[r2SCAN+D3(BJ)] CuSbSe in No. 62: unit-cell volume (Z = 4) = 291.7 Å³, volume per atom = 24.30 Å³